Mn3IrRhSe8 (Cm) / MACE-MPA-0 (machine-learned potential) (remark: not the ground state) / cell volume V: 582.9 Å³ / number of atoms in the cell: 26
RbLi2InCl6 (R-3, No. 148) / PET-OMAD-S+D3(BJ) (machine-learned potential) / cell volume V (hexagonal axes): 773.4 Å³ / number of formula units Z: 3
tin(IV) sulfide (R-3m, No. 166) / SevenNet-l3i5+D3(BJ) (machine-learned potential) / cell volume V (hexagonal axes, Z = 9): 614.9 Å³ / volume per atom: 22.77 Å³
MgAl2SiN4 (Pc, No. 7) / r²SCAN / cell volume V (Z = 2): 167.8 Å³
PdCuGa2 (P4/mmm, No. 123) / SevenNet-l3i5 (machine-learned potential) / cell volume V: 58.50 Å³ / number of atoms in the cell: 4
zinc-blende CdTe (F-43m) / revPBE+D3(BJ) / cell volume V (Z = 4): 273.3 Å³ / volume per atom: 34.16 Å³
Hg4Zn2Se3Te2S (Cm, No. 8) / PET-MAD-S 1.6 (machine-learned potential) / cell volume V (48 atoms): 1368 Å³
TiNiCuAl (P6_3mc, No. 186) / PET-OMat-S (machine-learned potential) / cell volume V: 109.6 Å³ / number of atoms in the cell: 8 / volume per atom: 13.70 Å³
CaPt4Sn (F-43m) / r²SCAN / cell volume V: 440.6 Å³ / number of formula units Z: 4
Sc2AsP (P4/mmm, No. 123) / LDA / cell volume V: 73.97 Å³ / number of formula units Z: 1
barringerite (diiron phosphide) / optB88-vdW / cell volume V: 100.4 Å³ / number of formula units Z: 3
MgCoSb6 (P-1, No. 2) / r2SCAN+rVV10 / cell volume V (80 atoms): 2106 Å³